DFT results

With PBE+D3(BJ), we obtain for a two-dimensional crystal of BiSbSe₃ in R3m (number of layers: 1) a cleavage energy of 0.41 J m⁻².
With PET-MAD-S 1.6 (machine-learned potential), we obtain for Ba2CuO2Cl in R-3m a softest optical mode frequency at q = 0 (negative if unstable) of 45.10 cm⁻¹, a lattice thermal conductivity at room temperature, averaged over x, y and z of 3.449 W/m·K, a κL (⊥ c, 300 K) of 3.888 W/m·K, a phonon thermal conductivity along the c-axis at room temperature of 2.571 W/m·K and a directionally averaged lattice thermal conductivity at room temperature without isotope scattering of 3.475 W/m·K.